DFT results

DFT (r2SCAN) predicts that the 193Ir Mössbauer spectrum of Ir1 Ni1 Pt1 Ta1 (space group I-4m2, #119) has an isomer shift against Ir metal (Ir) of 0.58 mm/s.

DFT (r2SCAN) gives the 193Ir Mössbauer spectrum of Cs5 Ir1 O6 (space group C2/m, #12) an isomer shift against Ir metal (Ir) of 1.34 mm/s.

r²SCAN+rVV10 gives the 193Ir Mössbauer spectrum of BaSr3Ir (space group Cmcm) an isomer shift against Ir metal (Ir) of 2.92 mm/s.

DFT (r2SCAN) predicts that the 193Ir Mössbauer spectrum of In3 Ir1 Nb12 (space group Pmmm, #47) has an isomer shift against Ir metal (Ir) of 1.63 mm/s.

DFT (r2SCAN) predicts that the 193Ir Mössbauer spectrum of Ir1 Mn1 Ta1 Zn1 (space group I-4m2, #119) has an isomer shift against Ir metal (Ir) of 0.99 mm/s.

DFT (r2SCAN) predicts that the 193Ir Mössbauer spectrum of Ir1 Pt2 Rh1 (space group Pmm2, #25) has an isomer shift against Ir metal (Ir) of -0.06 mm/s.

DFT (r2SCAN) gives the 193Ir Mössbauer spectrum of Al5 Cu1 Ir1 Sr1 (space group Imm2, #44) an isomer shift against Ir metal (Ir) of 1.08 mm/s.

DFT (r2SCAN) gives the 193Ir Mössbauer spectrum of BaIr2GeAs (space group I4mm) an isomer shift against Ir metal (Ir) of -0.72 mm/s.

DFT (r2SCAN) gives the 193Ir Mössbauer spectrum of Gd3 Ir1 (space group Pnma, #62) an isomer shift against Ir metal (Ir) of 2.83 mm/s.

DFT (r2SCAN) gives the 193Ir Mössbauer spectrum of Cu1 Ir1 Rh14 (space group Amm2, #38) an isomer shift against Ir metal (Ir) of 0.71 mm/s.

r²SCAN+rVV10 predicts that the 193Ir Mössbauer spectrum of Ba2 Ir1 Rh1 (space group R3m, #160) has an isomer shift against Ir metal (Ir) of 2.33 mm/s.